Simulation summary

Compound & Symmetry & Case & Functional & Remark & Formation energy with Fermi level in mid gap [eV] \\
\hline
Zr$_{3}$Sr$_{2}$O$_{8}$ & C2/m & $\mathrm{La_{Sr}}$, optimal growth conditions for forming the defect & r2SCAN with HSE06 band edges & further charges may be stable & -1.90 \\
Rh$_{2}$ZnSe$_{4}$ & Fd$\bar{3}$m & $\mathrm{V_{Se}}$, optimal growth conditions for forming the defect & r2SCAN with HSE06 band edges & - & 1.95 \\
AlCuSeS & I2$_{1}$2$_{1}$2$_{1}$ & $\mathrm{Se_{S}}$, optimal growth conditions for forming the defect & r2SCAN with HSE06 band edges & - & -0.02 \\
DyBi2O4I & P4/mmm & O on I's site, in the growth that favours it most & r2SCAN with HSE06 band edges & - & 0.81 \\
Sn$_{3}$Ba$_{4}$O$_{10}$ & I4/mmm & $\mathrm{V_{Sn}}$, at (0, 0, 0) on Wyckoff site 2a, growth optimized to form this defect & r2SCAN with HSE06 band edges & - & 6.13 \\
ScBa$_{2}$O$_{3}$F & I4mm & $\mathrm{O_{F}}$, optimal growth conditions for forming the defect & r2SCAN with HSE06 band edges & further charges may be stable & -1.12 \\
4H-SiC & P63mc & Cr on Si's site, site 2b at 1/3 2/3 0.25, in the growth that favours it most & r2SCAN with HSE06 band edges & - & 1.84 \\
La4Zr3O12 & P1 & Zr vacancy, site 1a at 0.84 0.7 0.46, in the growth that favours it most & r2SCAN with HSE06 band edges & - & 1.22 \\
BaTe$_{4}$O$_{9}$ & C2/c & $\mathrm{F_{O}}$, 8f site at (0.01, 0.5, 0.06), most favorable growth conditions for the defect & r2SCAN with HSE06 band edges & further charges may be stable & 0.97 \\
Be$_{2}$C & Fm$\bar{3}$m & $\mathrm{N_{C}}$, optimal growth conditions for forming the defect & r2SCAN with HSE06 band edges & - & 1.15 \\
ordered CuGaSe$_{0.5}$S$_{1.5}$ & C2 & $\mathrm{V_{Cu}}$, optimal growth conditions for forming the defect & r2SCAN with HSE06 band edges & - & -0.22 \\
Dy3AgGeS7 & P6_3 & S vacancy (V_S), Wyckoff position 6c at (0.1, 0.58, 0.65), growth conditions giving the defect its lowest formation energy & r2SCAN with HSE06 band edges & further charges may be stable & 1.18 \\
delafossite AgAlO2 & R-3m & Sm on Ag's site, in equilibrium with the phases into which the crystal would decompose & r2SCAN with HSE06 band edges & further charges may be stable & 5.49 \\
ScY$_{2}$N$_{3}$ & Immm & $\mathrm{V_{N}}$, 4j position, fractional coordinates 0.5, 0, 0.16, at the defect's most favourable allowed chemical potentials & r2SCAN with HSE06 band edges & further charges may be stable; By its imaginary polar vibration the perfect crystal would distort at 0 K, and these numbers are for the undistorted form; Its formation energy is below zero at every Fermi level, so either the crystal takes up this defect in bulk, or a competing phase that would limit it isn't listed & -1.76 \\
delafossite GaCuO$_{2}$ & - & $\mathrm{Ga_{i}}$, optimal growth conditions for forming the defect & r2SCAN with HSE06 band edges & further charges may be stable & 5.13 \\
MgCa$_{3}$O$_{4}$ & Cmmm & $\mathrm{F_{O}}$, 4i site at (0, 0.26, 0), under the growth conditions most favorable for the defect & r2SCAN with HSE06 band edges & further charges may be stable & -0.86 \\
BaB$_{2}$Se$_{6}$ & Cmce & $\mathrm{F_{Se}}$, Wyckoff position 16g (0.21, 0.19, 0.59), chemical potential limit giving the lowest defect formation energy & r2SCAN with HSE06 band edges & - & 1.05 \\
ordered Hg$_{0.5}$Cd$_{0.25}$Zn$_{0.25}$S & I$\bar{4}$2m & $\mathrm{La_{Hg}}$, optimal growth conditions for forming the defect & r2SCAN with HSE06 band edges & - & 0.88 \\